| Crystal | Space group | System | Method | Remark | Result |
|---|---|---|---|---|---|
| Er2CuO4 | I4/mmm | - | r2SCAN meta-GGA | 4f moments left out | net moment 0.00 μB/atom |
| Bi2OS2 | P4/nmm | sheet, 2 layers | PET-OMat-S+D3(BJ) (machine-learned potential) | - | cleavage energy 0.68 J/m2 |